Calculated properties

According to r2SCAN, ScTe [P63/mmc] has a G of 34 GPa and a Young modulus of 88 GPa.
At the r2SCAN+rVV10 level, monoclinic GaPSe₄ [#15] shows a hole effective mass mh* at 10° from the (100) normal of 2.3 mₑ, a hole mass 10° off the c-axis of 2.7 mₑ and an effective mass of holes in the b direction of 3.3 mₑ.
According to r2SCAN+U, orthorhombic Sr₂CrO₄ [#62] has a number of electrons in occupied 3d states per Cr atom of 4.0, a centre of gravity of the occupied Cr 3d states with respect to the top of the valence band of -3.89 eV, a number of electrons in occupied 2p states per O atom of 5.1 and a centre of gravity of the occupied O 2p states with respect to the top of the valence band of -3.78 eV.
At the r2SCAN+D3(BJ)+SOC level, monoclinic BiSbSSe₂ [#6] (remark: doubtful: the gap is so narrow that the bands may be crossed or inverted) shows a computed bandgap of 0.11 eV.